Calculated properties

Q: What does phonons at Γ and the response to a field (r2SCAN+U) give for Cu₂MgO₄ in I4₁/amd?
A: The static permittivity entered in the AMSET transport calculation is 9.2 and the effective polar-optical-phonon (POP) energy is 53 meV.

Task: estimate the phonons at Γ and the response to a field (r2SCAN) result for GeSb₂Te in R3m (temperature: 600, bands: hse06, carriers: electrons, doping: 19).
Answer: static permittivity entered in the AMSET transport calculation 28.4 and effective polar-optical-phonon (POP) energy 16 meV

Task: estimate the phonons at Γ and the response to a field (r2SCAN) result for Be2Sn2As3P in C2.
Answer: static permittivity entered in the AMSET transport calculation 12.9 and effective polar-optical-phonon (POP) energy 31 meV

Task: estimate the phonons at Γ and the response to a field (r2SCAN+rVV10) result for Sr₃LuBi₃ in R3c.
Answer: static permittivity entered in the AMSET transport calculation 23.2 and effective polar-optical-phonon (POP) energy 15 meV

Q: What does phonons at Γ and the response to a field (r2SCAN+rVV10) give for CuZnAuSiTe₄ in I-4 (temperature: 600, bands: hse06, carriers: electrons, doping: 19)?
A: The static permittivity entered in the AMSET transport calculation is 14.1 and the effective polar-optical-phonon (POP) energy is 19 meV.